{"formula": "CuGa2La", "sg": "R-3m", "xc": "DFT-PBEsol", "directionally averaged resistivity–mean free path product [10⁻¹⁶ Ω m²]": 14.10, "(ρλ)_ab [10⁻¹⁶ Ω m²]": 12.23, "ρ0 × λ (∥ c) [10⁻¹⁶ Ω m²]": 20.29, "Hill-averaged Poisson ratio": 0.264, "isotropic aggregate VP [km/s]": 4.490, "polycrystalline shear wave velocity [km/s]": 2.542}